Calculated properties

r²SCAN+U predicts that Li2Mn3NbO8 (C2/m, No. 12) has a unit cell volume (Z = 2) of 306.3 Å³ and a volume per atom of 10.94 Å³.

PET-OMAD-S (machine-learned potential) predicts that Sn2SbAuSe5 (P3m1, No. 156) has a volume of the unit cell (9 atoms) of 215.9 Å³.

DFT (PBEsol) gives CuIn4AuSn4 (C2, No. 5) a unit-cell volume (20 atoms) of 472.7 Å³.

SevenNet-0 (machine-learned potential) predicts that MgCu7S5Se3 (P3m1, No. 156) has a volume of the unit cell (16 atoms) of 310.3 Å³.